Simulation summary

Crystal, Symmetry, Case, Functional, Result
trigonal InCoTeO6, #149, for T = 600 K, r²SCAN+U, frequency below which heat is carried in 100 nm grains (50%) 100 cm-1; frequency below which heat is carried in 100 nm grains (90%) 263 cm-1
SnGeSi2, I-42d, at 600 K, DFT (r2SCAN), frequency below which heat is carried in 100 nm grains (50%) 78 cm-1; frequency below which heat is carried in 100 nm grains (90%) 137 cm-1
Y3ScS6, R-3, at 300 K, DFT (r2SCAN), frequency below which heat is carried in 100 nm grains (50%) 58 cm-1; frequency below which heat is carried in 100 nm grains (90%) 143 cm-1
hexagonal MoCrS4, #187, for T = 600 K, r²SCAN+rVV10, frequency below which heat is carried in 100 nm grains (50%) 117 cm-1; frequency below which heat is carried in 100 nm grains (90%) 189 cm-1
rhombohedral YbKS2, #166, for T = 300 K, DFT (r2SCAN), frequency below which heat is carried in 100 nm grains (50%) 70 cm-1; frequency below which heat is carried in 100 nm grains (90%) 115 cm-1
rhombohedral Rh2S3O12, #148, for T = 600 K, DFT (r2SCAN), frequency below which heat is carried in 100 nm grains (50%) 60 cm-1
Mg2GeSe4, Pnma, at 600 K, DFT (r2SCAN), frequency below which heat is carried in 100 nm grains (50%) 48 cm-1; frequency below which heat is carried in 100 nm grains (90%) 100 cm-1
ZnIn2Te3S, P1, at 300 K, r²SCAN+rVV10, frequency below which heat is carried in 100 nm grains (50%) 36 cm-1; frequency below which heat is carried in 100 nm grains (90%) 63 cm-1
Ba4Mn3ZrO12, R-3m, at 300 K, r²SCAN+U, frequency below which heat is carried in 100 nm grains (50%) 88 cm-1; frequency below which heat is carried in 100 nm grains (90%) 307 cm-1
monoclinic TaMgLaSrO6, #7, for T = 300 K, DFT (r2SCAN), frequency below which heat is carried in 100 nm grains (50%) 60 cm-1; frequency below which heat is carried in 100 nm grains (90%) 315 cm-1
spinel MnLu2S4, -, for T = 600 K, DFT (r2SCAN), frequency below which heat is carried in 100 nm grains (50%) 45 cm-1; frequency below which heat is carried in 100 nm grains (90%) 96 cm-1
BaCr4S7, P21/c, at 300 K, DFT (r2SCAN), frequency below which heat is carried in 100 nm grains (50%) 84 cm-1; frequency below which heat is carried in 100 nm grains (90%) 206 cm-1
monoclinic InScLa2O6, #14, for T = 600 K, DFT (r2SCAN), frequency below which heat is carried in 100 nm grains (50%) 58 cm-1; frequency below which heat is carried in 100 nm grains (90%) 182 cm-1
Al2Si4O10(O2), P-1, at 600 K, r²SCAN+rVV10, frequency below which heat is carried in 100 nm grains (50%) 135 cm-1; frequency below which heat is carried in 100 nm grains (90%) 353 cm-1
orthorhombic NiMgGeO4, #74, for T = 600 K, r²SCAN+U, frequency below which heat is carried in 100 nm grains (50%) 123 cm-1; frequency below which heat is carried in 100 nm grains (90%) 296 cm-1
CuGaGeS4, I-4, at 600 K, DFT (r2SCAN), frequency below which heat is carried in 100 nm grains (50%) 55 cm-1; frequency below which heat is carried in 100 nm grains (90%) 82 cm-1
La3Au3Sb4, I-43d, at 300 K, r²SCAN+rVV10, frequency below which heat is carried in 100 nm grains (50%) 34 cm-1; frequency below which heat is carried in 100 nm grains (90%) 92 cm-1
cubic Cr2AuSe4, #227, for T = 300 K, DFT (r2SCAN), frequency below which heat is carried in 100 nm grains (50%) 40 cm-1; frequency below which heat is carried in 100 nm grains (90%) 130 cm-1
orthorhombic BiBaO2I, #63, for T = 600 K, DFT (r2SCAN), frequency below which heat is carried in 100 nm grains (50%) 45 cm-1; frequency below which heat is carried in 100 nm grains (90%) 325 cm-1
SmOF, R-3m, at 300 K, DFT (r2SCAN), frequency below which heat is carried in 100 nm grains (50%) 98 cm-1; frequency below which heat is carried in 100 nm grains (90%) 218 cm-1
hexagonal ZnMg2LaP3, #194, for T = 300 K, DFT (r2SCAN), frequency below which heat is carried in 100 nm grains (50%) 84 cm-1; frequency below which heat is carried in 100 nm grains (90%) 186 cm-1
orthorhombic Ga5P3Se2S, #25, for T = 300 K, DFT (r2SCAN), frequency below which heat is carried in 100 nm grains (50%) 72 cm-1; frequency below which heat is carried in 100 nm grains (90%) 146 cm-1
monoclinic Fe2K4O5, #14, for T = 300 K, r²SCAN+U, frequency below which heat is carried in 100 nm grains (50%) 59 cm-1; frequency below which heat is carried in 100 nm grains (90%) 208 cm-1
Ni2PdF6, P42/mnm, at 300 K, r²SCAN+U, frequency below which heat is carried in 100 nm grains (50%) 86 cm-1; frequency below which heat is carried in 100 nm grains (90%) 187 cm-1